Calculated properties

| compound | symmetry | method | result |
|---|---|---|---|
| lanthanum uranium plutonium nitride (La₂UPuN₆) | P2₁/c, no. 14 | hybrid DFT (HSE06) | theoretical direct band gap 1.91 eV |
| CaNi₂O₅ | Pmmn, no. 59 | r2SCAN+U | rms atomic displacement of calcium per Cartesian direction at 0 K 0.052 Å; rms atomic displacement of nickel per Cartesian direction at 0 K 0.038 Å; rms atomic displacement of oxygen per Cartesian direction at 0 K 0.057 Å |
| rubidium potassium bismuth iodide (RbK₂BiI₆) | R3, no. 146 | GW (G0W0 from r2SCAN) | theoretical widest band gap in the vicinity of the Fermi level 5.019 eV; theoretical energy gap between occupied and unoccupied states 5.019 eV |
| Br₆Hg₃PaSe₂ | C2/m, no. 12 | r2SCAN+rVV10 | electron effective mass parallel to the layers 25 m_e; me* (DOS) 14 m_e; conduction band effective density of states Nc at 300 K 1.3e+21 cm⁻³; splitting between the lowest CB and the next like-spin CB 0.00 eV; effective hole mass 5.1 m_e; in-plane hole effective mass 3.8 m_e |